When HoNi6Pt24Pb (No. 6) is calculated with DFT (r2SCAN), the cell volume V (Z = 1) is 483.2 Å³.